Simulation summary

alpha-AgSbS2 in C2/c, Te on Sb's site
functional: DD-RSH-CAM
transition level above valence band (+1/-1): 1.28 eV
transition level below conduction band (+1/-1): 1.04 eV

Zr₃La₄O₁₂ in P1, No. 1, Cl_O defect, 1a position with (x, y, z) = (0.66, 0.49, 0.18)
functional: r2SCAN with HSE06 band edges
transition level above valence band (+1/0): 4.27 eV
transition level below conduction band (+1/0): 1.20 eV
transition level above valence band (0/-1): 4.73 eV
transition level below conduction band (0/-1): 0.75 eV

WYN₃ in P2₁/m, No. 11, Yᵢ defect
functional: r2SCAN with HSE06 band edges
transition level above valence band (+3/+2): 1.75 eV
transition level below conduction band (+3/+2): 0.64 eV
transition level above valence band (+2/+1): 2.07 eV
transition level below conduction band (+2/+1): 0.31 eV
transition level above valence band (+1/0): 2.08 eV
transition level below conduction band (+1/0): 0.31 eV

HfSiO4 in I41/amd, F on O's site
functional: HSE06 hybrid DFT
remark: the host may rearrange around F_O(-1)
transition level above valence band (+1/-1): 5.47 eV
transition level below conduction band (+1/-1): 1.77 eV

ZnSe, Li_Zn-V_Zn complex
functional: r2SCAN meta-GGA
remark: Li_Zn–v_Zn can rearrange into a lower defect
transition level above valence band (-1/-2): 0.58 eV
transition level above valence band (-2/-3): 1.03 eV

MoSeS in P-6m2, S vacancy
functional: HSE06 hybrid DFT
transition level above valence band (0/-1): 0.63 eV
transition level below conduction band (0/-1): 0.36 eV

KTlO2 in R-3m, K on Tl's site
functional: DD-RSH-CAM
remark: further charges may be stable
transition level above valence band (-1/-2): 2.18 eV
transition level below conduction band (-1/-2): 0.82 eV

FeSi2 in Cmce, interstitial H
functional: r2SCAN with HSE06 band edges
transition level above valence band (+1/0): 1.50 eV
transition level below conduction band (+1/0): 0.09 eV